Within r²SCAN+U, rhombohedral CdHfF6 (space group R-3, no. 148) is found to have a calculated lowest direct bandgap of 6.94 eV.
Within HSE06, petedunnite (CaZnSi2O6) (space group C2/c) is found to have a calculated lowest direct bandgap of 6.40 eV.
orthorhombic manganese(II) orthosilicate (Mn2SiO4) (space group Imma, no. 74) was studied in r²SCAN+U, where its calculated lowest direct bandgap equals 2.37 eV.
monoclinic CaTcSiO5 (space group C2/c, no. 15) was studied in r²SCAN, where its calculated lowest direct bandgap equals 1.71 eV.
orthorhombic BaNiO2 (space group Cmcm, no. 63) was studied in HSE06, where its calculated lowest direct bandgap equals 2.68 eV.
orthorhombic LiSr2CuN2 (space group Pmmm, no. 47) was studied in r²SCAN+rVV10, where its calculated lowest direct bandgap equals 0.38 eV.
monoclinic Cs2MoO2S2 (space group C2/c, no. 15) was studied in HSE06, where its calculated lowest direct bandgap equals 3.26 eV.
Within r²SCAN+rVV10, FeTe (space group I-4m2) is found to have a calculated lowest direct bandgap of 0.56 eV.
tetragonal LiBeAs (space group P4/nmm, no. 129) was studied in HSE06, where its calculated lowest direct bandgap equals 1.92 eV.
Within HSE06, MgCdSiS4 (space group I-4) is found to have a calculated lowest direct bandgap of 3.89 eV.
Within HSE06, Pb2OF2 (space group Ibam) is found to have a calculated lowest direct bandgap of 4.11 eV.
Within HSEsol, hexagonal NaAcS2 (space group P6_3/mmc, no. 194) is found to have a calculated lowest direct bandgap of 3.40 eV, a D_calc of 4.74 g/cm^3 and an E_hull (compound itself excluded from the hull) of 40 meV/atom.